Formula, Symmetry, Theory, Result
Y₄MnOS₆, "P6₃mc, No. 186", DFT-r2SCAN, electron mass (in the ab plane) 3.0 m_e; electron mass (along c) 1.6 m_e
CrW₃(PO₄)₆, "P1, No. 1", r²SCAN+U, electron mass (at 17° from [10−1]) 2.4 m_e; electron mass (at 19° from [101]) 5.2 m_e; electron mass (at 4° from the normal to the ac plane) 18 m_e